Computed values

FeNiAs (P4/nmm) was studied in r2SCAN, where its volume magnetization μ_0M equals 0.81 T and its spin polarization at the Fermi level equals -23 %.
Within r2SCAN, Co2VSi (P4/mmm) is found to have an imaginary dielectric function ε_2 (interband only) at 3 eV of 22 and an imaginary dielectric function ε_2 (interband only) at 5 eV of 7.9.